Computed values

compound; symmetry; system; functional; remark; maximum PF/τ at 300 K [×10¹⁰ W/(m K² s)]; maximum PF/τ at 600 K [×10¹⁰ W/(m K² s)]; maximum PF/τ at 900 K [×10¹⁰ W/(m K² s)]
rhombohedral Li3VO4·6H2O; R3, rhombohedral; holes; HSE06 + spin-orbit coupling; The holes are so heavy that they may hop rather than move in bands, which the calculation assumes; 5.3; 4.6; 3.6
orthorhombic O7 Se1 Te2; Pmn21, orthorhombic; holes; r²SCAN + spin-orbit coupling; -; 5.8; 12; 16